formula	functional	remark	result	experiment
Cs2ZrCl6(100) with a Ba3GeO(010) overlayer	r2SCAN+rVV10 with HSE06 band edges	-	valence band offset ΔEv (positive if lower in Cs2ZrCl6) 4.72 eV; conduction band offset ΔEc (positive if lower in Cs2ZrCl6) 0.37 eV	-
Si(100) with an AlInP2(100) [zincblende (110)] overlayer	r2SCAN+rVV10 with HSE06 band edges	-	valence band offset ΔEv (positive if lower in Si) -0.445 eV; conduction band offset ΔEc (positive if lower in Si) 0.626 eV	-
TiPtSn(110) with a tetragonal HfO2(100) overlayer	r2SCAN+rVV10 with HSE06 band edges	-	valence band offset ΔEv (positive if lower in TiPtSn) -3.84 eV; conduction band offset ΔEc (positive if lower in TiPtSn) 1.26 eV	-
GdNbO4(110) with a BAs(110) overlayer	r2SCAN+rVV10 with HSE06 band edges	4f levels left out	valence band offset ΔEv (positive if lower in GdNbO4) 2.43 eV; conduction band offset ΔEc (positive if lower in GdNbO4) -1.00 eV	-
BaSiO3(001) with a BaMg2Sb2(0001) overlayer	r2SCAN+rVV10 with HSE06 band edges	-	valence band offset ΔEv (positive if lower in BaSiO3) 4.59 eV; conduction band offset ΔEc (positive if lower in BaSiO3) -0.70 eV	-
MgI2(0001) with a hexagonal BN(0001) overlayer	r2SCAN+rVV10 with HSE06 band edges	-	valence band offset ΔEv (positive if lower in MgI2) 0.468 eV; conduction band offset ΔEc (positive if lower in MgI2) 1.85 eV	-
GaAs(110) with a Sr3Sn2O7(100) overlayer, coincidence cell 2	r2SCAN+rVV10 with HSE06 band edges	-	valence band offset ΔEv (positive if lower in GaAs) -2.21 eV; conduction band offset ΔEc (positive if lower in GaAs) 0.612 eV	-
hexagonal MoTe2(0001) with an InAs(110) overlayer	r2SCAN+rVV10 with HSE06 band edges	-	valence band offset ΔEv (positive if lower in MoTe2) 0.11 eV; conduction band offset ΔEc (positive if lower in MoTe2) -0.81 eV	-
IrF3(10-14) with a ZnSe(110) overlayer	r2SCAN+rVV10 with HSE06 band edges	-	valence band offset ΔEv (positive if lower in IrF3) -0.740 eV; conduction band offset ΔEc (positive if lower in IrF3) -1.63 eV	-
Fd-3m Ge(110) on F-43m InP(110)	r2SCAN+rVV10 with HSE06 band edges	-	valence band offset ΔEv (positive if lower in InP) 0.880 eV; conduction band offset ΔEc (positive if lower in InP) 0.169 eV	the interface of Ge with InP: valence band offset 0.64 eV (in size, (110) face, amorphous Ge overlayer, photoemission), conduction band offset 0.04 eV (Ge's edge is the higher, (110) face, amorphous Ge on InP(110), photoemission)
AlInP2(100) [zincblende (110)] with a CaMg2As2(10-11) overlayer	r2SCAN+rVV10 with HSE06 band edges	-	valence band offset ΔEv (positive if lower in AlInP2) 0.52 eV; conduction band offset ΔEc (positive if lower in AlInP2) 0.18 eV	-
YPtSb(110) with a BeTe(110) overlayer	r2SCAN+rVV10 with HSE06 band edges	-	valence band offset ΔEv (positive if lower in YPtSb) -1.22 eV; conduction band offset ΔEc (positive if lower in YPtSb) 0.52 eV	-
hexagonal CuAlO2(10-10) with an orthorhombic SrZrO3(010) overlayer	r2SCAN+rVV10 with HSE06 band edges	-	valence band offset ΔEv (positive if lower in CuAlO2) -1.60 eV; conduction band offset ΔEc (positive if lower in CuAlO2) 0.202 eV	-
F-43m InSb(110) on P-4m2 HgCdTe2(100) [zincblende (110)], fit 2	r2SCAN+rVV10 with HSE06 band edges	-	valence band offset ΔEv (positive if lower in HgCdTe2) 0.448 eV; conduction band offset ΔEc (positive if lower in HgCdTe2) 0.104 eV	-
K2HgO2(001) with a CaTiO3(010) overlayer	r2SCAN+rVV10 with HSE06 band edges	-	valence band offset ΔEv (positive if lower in K2HgO2) 0.503 eV; conduction band offset ΔEc (positive if lower in K2HgO2) 1.14 eV	-
AgInTe2(110) with a CdTe(110) overlayer	r2SCAN+rVV10 with HSE06 band edges	not checked against measurements	valence band offset ΔEv (positive if lower in AgInTe2) -0.25 eV; conduction band offset ΔEc (positive if lower in AgInTe2) 0.24 eV	-
F-43m BeTe(110) on P21/m TiS3(001)	r2SCAN+rVV10 with HSE06 band edges	-	valence band offset ΔEv (positive if lower in TiS3) 0.355 eV; conduction band offset ΔEc (positive if lower in TiS3) 1.65 eV	-
P-4m2 AlInP2(001) [zincblende (100)] on Cmc21 SrBi2Ta2O9(100)	r2SCAN+rVV10 with HSE06 band edges	-	valence band offset ΔEv (positive if lower in SrBi2Ta2O9) 2.21 eV; conduction band offset ΔEc (positive if lower in SrBi2Ta2O9) 0.657 eV	-
BaHfN2(001) with a KMgF3(100) overlayer	r2SCAN+rVV10 with HSE06 band edges	-	valence band offset ΔEv (positive if lower in BaHfN2) -5.46 eV; conduction band offset ΔEc (positive if lower in BaHfN2) 2.20 eV	-
Fe2O3(01-12) with a Cr2O3(01-12) overlayer, coincidence cell 2	r2SCAN+rVV10 with HSE06 band edges	-	valence band offset ΔEv (positive if lower in Fe2O3) -0.180 eV; conduction band offset ΔEc (positive if lower in Fe2O3) 0.921 eV	-
LaCrO3(001) with a rhombohedral LaAlO3(10-14) overlayer	r2SCAN+rVV10 with HSE06 band edges	-	valence band offset ΔEv (positive if lower in LaCrO3) -0.928 eV; conduction band offset ΔEc (positive if lower in LaCrO3) -0.0916 eV	-
Sb2Te3(0001) with a c-BN(110) overlayer	r2SCAN+rVV10 with HSE06 band edges	-	valence band offset ΔEv (positive if lower in Sb2Te3) -3.08 eV; conduction band offset ΔEc (positive if lower in Sb2Te3) 2.50 eV	-
InSe(0001) (P63/mmc) with a ScAlN2(010) [wurtzite (10-10)] overlayer	r2SCAN+rVV10 with HSE06 band edges	-	valence band offset ΔEv (positive if lower in InSe) 0.39 eV; conduction band offset ΔEc (positive if lower in InSe) 3.48 eV	-
R-3c Cr2O3(0001) on P63/mmc MoS2(0001)	r2SCAN+rVV10 with HSE06 band edges	-	valence band offset ΔEv (positive if lower in MoS2) -0.738 eV; conduction band offset ΔEc (positive if lower in MoS2) 2.36 eV	-